Task: estimate the PBE+U result for Zn<sub>3</sub>IrGd<sub>2</sub> (P6<sub>3</sub>/mmc) (remark: another spin order may be lower).
Answer: magnetic moment per formula unit 14.89 μB

Task: estimate the HSE06+D3 result for Mo<sub>2</sub>RhTe<sub>4</sub> (P1).
Answer: magnetic moment per formula unit 0.00 μB

Q: What does vdW-DF3-opt2 give for ErBr<sub>3</sub> (R-3) (remark: 4f moments left out)?
A: The magnetic moment per formula unit is 0.00 μB.

Task: estimate the r2SCAN+rVV10 result for BeHF (Cmc21).
Answer: magnetic moment per formula unit 0.00 μB

Q: What does r2SCAN+rVV10 give for Ag<sub>2</sub>SeO<sub>4</sub> (Fddd)?
A: The magnetic moment per formula unit is 0.00 μB.

Q: What does PBEsol+U give for Mn<sub>2</sub>Ca<sub>3</sub>O<sub>8</sub> (R-3m) (remark: other calculations of this phase find no net moment)?
A: The magnetic moment per formula unit is 4.00 μB.

Q: What does r2SCAN+rVV10 give for Sc2SnF8 (P4/nmm)?
A: The magnetic moment per formula unit is 0.00 μB.

Task: estimate the r2SCAN+rVV10 result for TcKH<sub>2</sub>Br<sub>8</sub> (P-1).
Answer: magnetic moment per formula unit 0.00 μB

Task: estimate the r2SCAN+rVV10 result for MoNb<sub>2</sub>O<sub>8</sub> (P1).
Answer: magnetic moment per formula unit 0.00 μB

Q: What does GGA-PBEsol give for FeCo3 (P4/mmm)?
A: The magnetic moment per formula unit is 7.24 μB.

Task: estimate the PBEsol+D3(BJ) result for CeGa (Cmcm).
Answer: magnetic moment per formula unit 0.81 μB

Task: estimate the revTPSS result for Ti5N6 (P3).
Answer: magnetic moment per formula unit 0.00 μB